{"compound": "NiLi2As2", "space_group": "Cmcm", "method": "DFT (PBE)", "unit-cell volume (Z = 4) [Å³]": 336.5}
{"compound": "Ag5Sr3S6", "space_group": "P31m", "method": "DFT (r2SCAN)", "cell volume V [Å³]": 328.4, "number of atoms in the cell": 14}
{"compound": "PtNi3", "space_group": "Fm-3m", "method": "MACE-MPA-0 (machine-learned potential)", "unit cell volume (Z = 4) [Å³]": 197.5, "volume per atom [Å³]": 12.35}
{"compound": "Al2InAsPSb", "space_group": "C2", "method": "DFT (r2SCAN)", "unit-cell volume [Å³]": 617.3, "number of atoms in the cell": 24}
{"compound": "InSi2P", "space_group": "Cmcm", "method": "r²SCAN+rVV10", "unit cell volume [Å³]": 361.3, "number of formula units Z": 4}
{"compound": "BiCoHf3", "space_group": "P21/m", "method": "hybrid DFT (HSE06)", "unit cell volume (10 atoms) [Å³]": 208.3, "volume per atom [Å³]": 20.83}
{"compound": "NaLi2YSb2", "space_group": "P-3m1", "method": "DFT (r2SCAN)", "volume of the conventional unit cell [Å³]": 136.9, "number of formula units Z": 1}
{"compound": "Zr2HfCN2", "space_group": "Immm", "method": "PET-OMat-S (machine-learned potential)", "unit cell volume (12 atoms) [Å³]": 147.6}
{"compound": "PbVO2(SeO3)F", "space_group": "Pbca", "method": "PBE+U", "cell volume V [Å³]": 1105, "number of formula units Z": 8}
{"compound": "K5Sb2I", "space_group": "I4/mcm", "method": "DFT (r2SCAN)", "cell volume V [Å³]": 1344, "number of formula units Z": 4}
{"compound": "SnPbCs2I6", "space_group": "P4/mmm", "method": "DFT (PBE)", "cell volume V (Z = 1) [Å³]": 513.9, "volume per atom [Å³]": 51.39}
{"compound": "CeRhSi", "space_group": "Pnma", "method": "DFT (r2SCAN)", "cell volume V [Å³]": 221.5, "number of formula units Z": 4, "volume per atom [Å³]": 18.46}
{"compound": "Al2O3", "space_group": "Pbcn", "method": "SevenNet-0 (machine-learned potential)", "unit cell volume [Å³]": 171.4, "number of atoms in the cell": 20, "volume per atom [Å³]": 8.570}
{"compound": "Mg34CaB70", "space_group": "P6/m", "method": "DFT (r2SCAN)", "unit cell volume [Å³]": 1011, "number of formula units Z": 1}
{"compound": "CoBaF6", "space_group": "R-3m", "method": "DFT (r2SCAN)", "unit-cell volume (hexagonal axes, Z = 3) [Å³]": 325.0}
{"compound": "rock-salt ZrN", "method": "PET-OMAD-S (machine-learned potential)", "cell volume [Å³]": 94.22, "number of formula units Z": 4}
{"compound": "Au", "space_group": "Fm-3m", "method": "DFT (PBE)", "volume of the unit cell (4 atoms) [Å³]": 71.79, "volume per atom [Å³]": 17.95}
{"compound": "BaAu2S4O16", "space_group": "C2/m", "method": "DFT (r2SCAN)", "unit cell volume (Z = 2) [Å³]": 759.0}
{"compound": "VTaO5", "space_group": "Pmc21", "method": "DFT (PBEsol)", "unit cell volume [Å³]": 164.8, "number of formula units Z": 2}
{"compound": "CoRuTaTi", "space_group": "P4mm", "method": "MACE-MPA-0 (machine-learned potential)", "unit-cell volume (Z = 1) [Å³]": 58.10}
{"compound": "Zr3Sc2Ge4", "space_group": "P21/c", "method": "DFT (r2SCAN)", "unit-cell volume [Å³]": 354.6, "number of formula units Z": 2}
{"compound": "Ni2PdVGe2", "space_group": "P4mm", "method": "hybrid DFT (HSE06)", "unit cell volume (6 atoms) [Å³]": 79.20}
{"compound": "W3Fe", "space_group": "Cmmm", "method": "HISS", "cell volume [Å³]": 120.5, "number of atoms in the cell": 8, "volume per atom [Å³]": 15.06}
{"compound": "Sn2LuLi", "space_group": "Cmcm", "method": "DFT (r2SCAN)", "cell volume V [Å³]": 364.3, "number of atoms in the cell": 16}